DFT results

r²SCAN run on Sc₄C₂Se in Cmcm, #63 finished: energy above hull = 24 meV/atom, cohesive energy = 5.87 eV/atom, states at Fermi level = 0.37 per eV per atom, unenhanced Sommerfeld coefficient = 6.02 mJ/(mol K²), density = 4.16 g/cm³
r2SCAN+rVV10 run on Bi₃Au₂ in C2/c, #15 finished: energy above hull = 60 meV/atom, cohesive energy = 3.00 eV/atom, states at Fermi level = 0.43 per eV per atom, unenhanced Sommerfeld coefficient = 5.00 mJ/(mol K²), density = 12.31 g/cm³, formation energy with spin-orbit coupling = 0.095 eV/atom
r²SCAN run on Ga₃CuBa in Cmcm, #63 finished: energy above hull = 42 meV/atom, cohesive energy = 3.28 eV/atom, states at Fermi level = 0.38 per eV per atom, unenhanced Sommerfeld coefficient = 4.45 mJ/(mol K²), density = 6.41 g/cm³
r²SCAN run on InCo₂La₅ in Immm, #71 finished: energy above hull = 136 meV/atom, cohesive energy = 4.04 eV/atom, states at Fermi level = 1.02 per eV per atom, unenhanced Sommerfeld coefficient = 19.20 mJ/(mol K²), density = 6.80 g/cm³
r²SCAN run on EuPdSi3 in I4mm finished: energy above hull = 7 meV/atom, cohesive energy = 4.67 eV/atom, states at Fermi level = 0.45 per eV per atom, unenhanced Sommerfeld coefficient = 5.30 mJ/(mol K²), density = 6.35 g/cm³
r²SCAN run on Tl₆TeO₁₂ in R3̄, #148 finished: vibrational entropy (50 K) = 57 J/(mol K), vibrational entropy (100 K) = 160 J/(mol K), vibrational entropy (200 K) = 338 J/(mol K), vibrational entropy (298 K) = 481 J/(mol K), vibrational entropy (600 K) = 777 J/(mol K), vibrational entropy (1000 K) = 1011 J/(mol K)
r²SCAN run on Mo₅W₄ in I4/mmm, #139 finished: energy above hull = 10 meV/atom, cohesive energy = 6.67 eV/atom, states at Fermi level = 0.44 per eV per atom, unenhanced Sommerfeld coefficient = 9.36 mJ/(mol K²), density = 14.24 g/cm³, formation energy with spin-orbit coupling = 0.011 eV/atom
r²SCAN run on Cu₃Pt₄Ni₂ in C2/m, #12 finished: energy above hull = 24 meV/atom, cohesive energy = 4.99 eV/atom, states at Fermi level = 0.62 per eV per atom, unenhanced Sommerfeld coefficient = 13.14 mJ/(mol K²), density = 15.26 g/cm³, formation energy with spin-orbit coupling = -0.122 eV/atom
PET-OMAD-S (machine-learned potential) run on PdZrSi in F4̄3m, #216 finished: lowest optical phonon at the zone centre (negative if imaginary) = 225.0 cm⁻¹, mean linear thermal expansion coefficient at 300 K = 9.116 10⁻⁶/K, mean Grüneisen parameter at 300 K = 1.920, heat capacity at constant pressure at 300 K = 69.57 J/(mol K), entropy at 298.15 K = 86.49 J/(mol K)
r²SCAN run on In₃AgCu₂La₃ in P6̄2m, #189 finished: energy above hull = 22 meV/atom, cohesive energy = 3.76 eV/atom, states at Fermi level = 0.62 per eV per atom, unenhanced Sommerfeld coefficient = 13.23 mJ/(mol K²), density = 7.55 g/cm³
r2SCAN+rVV10 run on Ba2CuAuN in P21/m finished: energy above hull = 74 meV/atom, cohesive energy = 3.98 eV/atom, states at Fermi level = 0.27 per eV per atom, unenhanced Sommerfeld coefficient = 3.20 mJ/(mol K²), density = 7.27 g/cm³, formation energy with spin-orbit coupling = -0.540 eV/atom
r²SCAN run on MnSc₂GeSi in C2/m, #12 finished: energy above hull = 0.0 meV/atom, cohesive energy = 4.74 eV/atom, states at Fermi level = 0.35 per eV per atom, unenhanced Sommerfeld coefficient = 4.10 mJ/(mol K²), density = 4.65 g/cm³
PBEsol+DMFT run on dinickel nitride (Ni₂N) in Pnnm, #58 finished: electronic heat capacity coefficient γ = 10.854 mJ/(mol K²)
r²SCAN run on GaRh₆Cr₅ in Immm, #71 finished: cohesive energy = 4.66 eV/atom, states at Fermi level = 0.77 per eV per atom, unenhanced Sommerfeld coefficient = 21.7 mJ/(mol K²), density = 9.63 g/cm³
r²SCAN run on Al₁₂Ru₄Dy₃ in P6₃/mmc, #194 finished: energy above hull = 0.0 meV/atom, states at Fermi level = 0.39 per eV per atom, unenhanced Sommerfeld coefficient = 17.3 mJ/(mol K²), density = 6.39 g/cm³, net moment without 4f moments = 0.73 μB per formula unit; vs measured: density 6.3 g/cm³ (Gd3Ru4Al12 type, single crystal, 298 K)
r2SCAN+U run on VMnLa₂O₆ in P2₁/c, #14 finished: vibrational entropy (50 K) = 17 J/(mol K), vibrational entropy (100 K) = 60 J/(mol K), vibrational entropy (200 K) = 152 J/(mol K), vibrational entropy (298 K) = 228 J/(mol K), vibrational entropy (600 K) = 385 J/(mol K), vibrational entropy (1000 K) = 508 J/(mol K)